Computed values

Within the Wannier-Mott model (on r2SCAN's masses and permittivity), Zn2GeSiN4 [P21] (remark: by the Wannier-Mott model) is found to have a calculated binding energy of the exciton that the optical gap counts of 0.10 eV.